First-principles data

CdMoTeO6 in P-421m by vdW-DF-cx => ΔEf -1.57 eV/atom
CrPt2 in I4/mmm by DFT-r2SCAN => ΔEf -0.41 eV/atom
Ta3Te2 in I4/mmm by optB86b-vdW => ΔEf -0.23 eV/atom
lead tetragermanate in C2 by DFT-PBEsol => ΔEf -1.64 eV/atom
Al3In3PAs5 in P1 by DFT-HSE06 => ΔEf -0.49 eV/atom
Zn3PCl2I in Pm by DFT-r2SCAN => ΔEf -0.88 eV/atom
Ti2Zn2C in R-3m by DFT-r2SCAN => ΔEf -0.47 eV/atom
Y3GaSi3 in Imm2 by DFT-HSE06 (remark: doubtful: it includes the strain energy of another functional's geometry) => ΔEf -0.84 eV/atom
CdPd5As in P4/mmm by r2SCAN-L => ΔEf -0.37 eV/atom
Rb2KEuF6 in P21/c by DFT-r2SCAN => ΔEf -3.37 eV/atom
Ba8PdAg2 in C2/m by DFT-r2SCAN => ΔEf -0.20 eV/atom
LaZnAl in C2/m by DFT-r2SCAN => ΔEf -0.48 eV/atom
NiCr(PO4)2 in P1 by r2SCAN+U => ΔEf -2.08 eV/atom
CoZnSn in Amm2 by SCAN (remark: doubtful: it includes the strain energy of another functional's geometry) => ΔEf 0.01 eV/atom
ZnTeO4 in P2/c by DFT-r2SCAN => ΔEf -1.25 eV/atom
Mg5Ni6Al in Immm by DFT-r2SCAN => ΔEf -0.19 eV/atom
Li2LaGaSe4 in I-42m by DFT-HSE06 => ΔEf -1.46 eV/atom
Sr2Au5Sn3 in Ibam by DFT-r2SCAN => ΔEf -0.57 eV/atom
NaNpO4 in C2/m by r2SCAN+U => ΔEf -2.45 eV/atom
Ba3LaIrO6 in R-3c by DFT-r2SCAN => ΔEf -2.63 eV/atom
LaRuAsO in P4/nmm by DFT-r2SCAN => ΔEf -2.10 eV/atom
high-temperature hexagonal barium aluminate by SevenNet-0+D3(BJ) (machine-learned potential) => ΔEf -3.15 eV/atom [experiment: BaAl2O4 (hexagonal, P63): formation enthalpy -2324.2 kJ/mol, or -3.4412 eV/atom (298 K)]
CuCdCl4 in C2/c by r2SCAN+U+rVV10 => ΔEf -1.03 eV/atom
CsSrZnCl5 in C2/c by r2SCAN+rVV10 => ΔEf -2.20 eV/atom
Rb2MoBr5Cl in Fmm2 by r2SCAN+U+rVV10 => ΔEf -1.39 eV/atom
LaCrGe3 in P63/mmc by DFT-r2SCAN => ΔEf -0.50 eV/atom
BaSr5As3 in P-1 by DFT-r2SCAN => ΔEf -1.11 eV/atom
C10H16Cl4Se in C2/c by r2SCAN+rVV10 => ΔEf -0.20 eV/atom
Tm2CdS4 thiospinel by DFT-PBE => ΔEf -1.70 eV/atom
AgNiCuAl in Pmmm by DFT (LDA) => ΔEf -0.19 eV/atom
Mo0.25W0.75Se2 in P63/mmc, random alloy by r2SCAN+rVV10 => ΔEf -0.65 eV/atom
La2AgSn in P21/m by DFT-r2SCAN => ΔEf -0.61 eV/atom